First-principles data

formula & symmetry & method & result \\
\hline
CaSc₅Al₄ intermetallic & P4/mmm & r²SCAN & cell volume (10 atoms) 217.4 Å³; volume per atom 21.74 Å³ \\
Y₃ZrO (yttrium zirconium oxide) & Pm3̄m & LAK & cell volume 119.7 Å³; number of formula units Z 1 \\
Fe₅P₄O₁₆ & P1̄ & HSE & cell volume 311.5 Å³; number of atoms in the cell 25 \\
CaLaIr₂Sn₂ intermetallic & P4mm & r²SCAN & cell volume 144.4 Å³; number of formula units Z 1 \\
W2Ag & Fmmm & EAM (force field) & cell volume 202.0 Å³; number of formula units Z 4; volume per atom 16.84 Å³ \\
Be4Te3Se & P-4m2 & r²SCAN+rVV10 & cell volume 168.1 Å³; number of formula units Z 1 \\
Rb2N2F & C2/m & LDA & cell volume 195.6 Å³; number of formula units Z 2 \\
AlInN₂ (aluminum indium nitride) & P4̄m2 & GGA-PBEsol & cell volume 51.08 Å³; number of atoms in the cell 4 \\
In₂NAs & P4̄m2 & PET-OMAD-S (machine-learned potential) & cell volume 84.89 Å³; number of formula units Z 1; volume per atom 21.22 Å³ \\
Pb₂HgSn₃S₆ (lead mercury tin sulfide) & C2/m & WC & cell volume (24 atoms) 586.0 Å³ \\
Sr2MgMoO6 & P21/c & r²SCAN+U & cell volume 246.2 Å³; number of formula units Z 2 \\
InGaCl₃ (indium gallium chloride) & P2₁/c & r²SCAN+rVV10 & cell volume (Z = 4) 578.8 Å³ \\
zinc-blende GaSb & F4̄3m & PET-OMat-S+D3(BJ) (machine-learned potential) & cell volume 230.3 Å³; number of formula units Z 4 \\
CdHfTiO5 & Cmc21 & r²SCAN & cell volume 428.5 Å³; number of formula units Z 4; volume per atom 13.39 Å³ \\
AgCu₂Ga₃O₆ (silver copper gallium oxide) & P3̄m1 & HSE & cell volume (Z = 1) 136.1 Å³ \\
Sr₂TeBr₂ & R3̄m & r²SCAN+rVV10 & cell volume (hexagonal axes) 553.5 Å³; number of atoms in the cell 15 \\
Nb₂Co₃Al intermetallic & Cmmm & GGA-PBEsol & cell volume (12 atoms) 155.5 Å³ \\
CdAlBiTe (cadmium aluminum bismuth telluride) & R3m & r²SCAN & cell volume (hexagonal axes, 12 atoms) 401.9 Å³ \\
BaAu9Zn3 & C2/m & r²SCAN & cell volume (26 atoms) 485.2 Å³ \\
CoNi₂ intermetallic & P6₃/mmc & r²SCAN & cell volume 63.60 Å³; number of atoms in the cell 6; volume per atom 10.60 Å³ \\
Pb4SnSe3Te2 & I4mm & HSE & cell volume (Z = 2) 625.0 Å³ \\
ReB4 & P63/mmc & r²SCAN, at 300 K with vibrations & cell volume 81.00 Å³; number of formula units Z 2 \\
NpSbSe & P4/nmm & LDA & cell volume 138.2 Å³; number of atoms in the cell 6 \\
Mn₃Cr₃W₂O₁₆ (manganese chromium tungsten oxide) & P1 & r²SCAN+U & cell volume 268.8 Å³; number of formula units Z 1; volume per atom 11.20 Å³ \\